Simulation summary

With r²SCAN+rVV10, we obtain for the (01-12) face of Eu3As2S8 (R-3c) (outermost layer 2 S, subsurface Eu) an occupied surface-state level above the bulk VBM of 0.13 eV and a half the trace of the surface stress tensor (tensile positive) of -0.3 N/m.